Calculated properties

melilite-type Eu₂MgO₇Si₂ | r2SCAN | other spins edge below the valence band top: 4.96 eV | other spins edge above the conduction band bottom: 0.29 eV